## monoclinic CuNiHf4P2 (Pm, No. 6)
r2SCAN results
real dielectric function ε_1(633 nm): 3.6
imaginary part of the dielectric function at 633 nm: 13

## monoclinic Mo5Ta2Ti5 (C2/m, No. 12)
r2SCAN results
real dielectric function ε_1(633 nm): -2.6
imaginary part of the dielectric function at 633 nm: 27